First-principles data

Ca1 Cu1 Ni1 P2 [I-4m2] was studied in BLYP, where its unit cell volume (10 atoms) equals 158.6 Å³ and its volume per atom equals 15.86 Å³.
Within HSE, In1 Li1 N2 Zn1 [P-4m2] is found to have a unit cell volume of 59.70 Å³, a number of atoms in the cell of 5 and a volume per atom of 11.94 Å³.
Co1 Ge3 Ni3 Zr2 [Amm2] was studied in r²SCAN+SOC, where its unit cell volume (18 atoms) equals 254.8 Å³.
Within r²SCAN, Au1 I4 In1 [I-4] is found to have a unit cell volume (Z = 2) of 502.6 Å³ and a volume per atom of 41.89 Å³.
Ru3Pt [Pm-3m] was studied in r²SCAN, where its unit cell volume equals 55.64 Å³ and its number of atoms in the cell equals 4.
K1 Li1 Mg1 Te2 [I-4m2] was studied in HSE, where its unit cell volume equals 311.1 Å³ and its number of atoms in the cell equals 10.
Within r²SCAN, Ir8 S11 Si13 Sn1 [P1] is found to have a unit cell volume of 555.4 Å³, a number of formula units Z of 1 and a volume per atom of 16.83 Å³.
Cr1 Li2 O4 [Pmn2_1] was studied in r²SCAN, where its unit cell volume (14 atoms) equals 175.3 Å³.
Ge4 S1 Te3 [Pm] was studied in LDA, where its unit cell volume equals 193.2 Å³ and its number of formula units Z equals 1.
Within r²SCAN, Ca1 Cu1 Ga2 Pt1 [P4/nmm] is found to have a unit cell volume of 182.8 Å³, a number of formula units Z of 2 and a volume per atom of 18.28 Å³.
Sc3InN4 [I4/mmm] was studied in r²SCAN, where its unit cell volume equals 188.6 Å³, its number of formula units Z equals 2 and its volume per atom equals 11.79 Å³.
Within HSE, Mn2 Ni1 O4 [P4_122] is found to have a unit cell volume of 294.0 Å³ and a number of formula units Z of 4.
Al3 As3 In2 P2 [Imm2] was studied in r²SCAN, where its unit cell volume equals 479.1 Å³ and its number of formula units Z equals 2.
Within r²SCAN, S1 Se1 Tc1 [F-43m] is found to have a unit cell volume of 910.1 Å³ and a number of formula units Z of 16.
Within PET-OMat-S+D3(BJ) (machine-learned potential), Al3GaSe2S2 [Pm] is found to have a unit cell volume of 184.1 Å³, a number of formula units Z of 1 and a volume per atom of 23.01 Å³.
C12H22Cl2CoN2O12 [P-1] was studied in r²SCAN+U+rVV10, where its unit cell volume equals 494.2 Å³ and its number of atoms in the cell equals 51.
Al3 Pt1 Si2 Y3 [P-62m] was studied in GGA-PBEsol, where its unit cell volume equals 170.1 Å³, its number of atoms in the cell equals 9 and its volume per atom equals 18.90 Å³.
Within SCAN, SiTeH2 [P4/mmm] is found to have a unit cell volume of 61.70 Å³ and a number of atoms in the cell of 4.
Mo1 Rh1 Ta1 W1 [F-43m] was studied in MACE-MPA-0 (machine-learned potential), where its unit cell volume equals 254.7 Å³ and its number of atoms in the cell equals 16.
Within r²SCAN+rVV10, Ga2 S2 Se1 [Imm2] is found to have a unit cell volume of 224.1 Å³, a number of atoms in the cell of 10 and a volume per atom of 22.41 Å³.
Within r²SCAN, As2 Ca1 U1 [R-3m] is found to have a unit cell volume (hexagonal axes) of 314.8 Å³ and a number of formula units Z of 3.
Within r²SCAN, Ag1 Cs3 K2 Sb2 [R-3m] is found to have a unit cell volume (hexagonal axes) of 1004 Å³ and a number of atoms in the cell of 24.
EuCd2As2 [P-3m1] was studied in MACE-MPA-0 (machine-learned potential), where its unit cell volume equals 127.6 Å³ and its number of atoms in the cell equals 5.
K2HfClBr5 [I4mm] was studied in PET-MAD-S 1.6 (machine-learned potential), where its unit cell volume equals 579.5 Å³ and its number of formula units Z equals 2.
Within HSE, CdY2PbO6 [R3] is found to have a unit cell volume (hexagonal axes) of 428.0 Å³ and a number of atoms in the cell of 30.
Within r²SCAN, Hf3 N6 Ta1 Ti2 [C2/m] is found to have a unit cell volume of 258.3 Å³ and a number of atoms in the cell of 24.
Ga2 Sc2 Se3 Te3 [P2/m] was studied in HSE06+D3(BJ), where its unit cell volume equals 249.9 Å³ and its number of formula units Z equals 1.
Eu1 Mg2 Sb2 [P-3m1] was studied in B3LYP, where its unit cell volume (5 atoms) equals 154.4 Å³.
Co1 I4 K1 Tl1 [P2_1/m] was studied in r²SCAN+U+rVV10, where its unit cell volume (14 atoms) equals 548.1 Å³.
Within GGA-PBEsol, Ag2 La1 Sr3 Zn2 [Cm] is found to have a unit cell volume of 464.4 Å³, a number of atoms in the cell of 16 and a volume per atom of 29.03 Å³.
Within GGA-PBEsol, Mo1 Nb1 S8 Ti2 [C2/m] is found to have a unit cell volume of 432.8 Å³ and a number of atoms in the cell of 24.
Al3 In1 N4 [P2_1] was studied in r²SCAN, where its unit cell volume equals 184.3 Å³ and its number of formula units Z equals 2.